Calculated properties

monoclinic Li2AcAlSe3S (space group Cm, #8); GGA-PBEsol; cell volume (Z = 2) 359.2 Å³
rhombohedral MgHg2Zn2O5 (space group R3m, #160); HSE; unit cell volume (hexagonal axes, 30 atoms) 415.3 Å³
rhombohedral thallium arsenic selenide (space group R3m, #160); r²SCAN; conventional cell volume (hexagonal axes) 632.7 Å³; number of formula units Z 3
tetragonal NaCeO2 (space group I4_1/amd, #141); r²SCAN+U; cell volume V 251.7 Å³; number of atoms in the cell 16; volume per atom 15.73 Å³
orthorhombic Fe3Ir4In (space group Pmmm, #47); SevenNet-l3i5 (machine-learned potential) (remark: doubtful: it relaxed to a cell whose proportions differ from the given one's by over 8%); unit cell volume (8 atoms) 114.7 Å³
cubic Au2PtSn (space group Fm-3m, #225); SevenNet-0 (machine-learned potential); cell volume V 301.8 Å³; number of atoms in the cell 16; volume per atom 18.86 Å³
YThOsGa (space group Amm2); r²SCAN; conventional cell volume (8 atoms) 187.0 Å³; volume per atom 23.38 Å³
tetragonal lead titanate; WC; volume of the conventional unit cell (5 atoms) 63.04 Å³
rhombohedral HgCd3SeTe3 (space group R3m, #160); GGA-PBEsol; conventional cell volume (hexagonal axes) 786.6 Å³; number of atoms in the cell 24
cubic Na3TaTe4 (space group P-43m, #215); r²SCAN; volume of the unit cell 431.0 Å³; number of formula units Z 1
triclinic CaEuMg4Cu4 (space group P-1, #2); HSE12s; cell volume V (Z = 1) 228.0 Å³
Pt8Cu3AgGa4 (space group Immm); PET-OMAD-S (machine-learned potential); unit cell volume (32 atoms) 450.3 Å³
orthorhombic Ba3LaTaAl3O12 (space group Amm2, #38); GGA-PBEsol; volume of the conventional unit cell (40 atoms) 484.3 Å³
monoclinic SbB5P6 (space group Cm, #8); GGA-PBE; conventional cell volume 342.6 Å³; number of formula units Z 2
TaTiW2 (space group P2/m); SG4; cell volume V 64.69 Å³; number of atoms in the cell 4; volume per atom 16.17 Å³
hexagonal ReSSe (space group P6_3mc, #186); PBE+D3(BJ); unit cell volume (Z = 2) 107.4 Å³
CoPdCl4 (space group C2/c); r²SCAN+U+rVV10; conventional cell volume 535.2 Å³; number of atoms in the cell 24
cubic CaSr3 (space group Pm-3m, #221); GGA-PBEsol; unit cell volume 196.8 Å³; number of formula units Z 1
tetragonal TiTa7 (space group P4/mmm, #123); GGA-PBEsol; volume of the unit cell (8 atoms) 140.1 Å³
orthorhombic FeNiB2 (space group Amm2, #38); CHGNet 0.3.0 (machine-learned potential); unit-cell volume (8 atoms) 64.37 Å³
tetragonal U2RuGa8 (space group P4/mmm, #123); r²SCAN; volume of the conventional unit cell (11 atoms) 204.2 Å³
triclinic C15H10Br4N2 (space group P-1, #2); r²SCAN+rVV10; unit cell volume 788.0 Å³; number of formula units Z 2
orthorhombic AgCd2AlS4 (space group Pmn2_1, #31); GGA-PBEsol; cell volume V (16 atoms) 363.3 Å³
rhombohedral Cd3Hg2Zn2S7 (space group R3m, #160); GGA-PBEsol; cell volume V (hexagonal axes) 976.9 Å³; number of atoms in the cell 42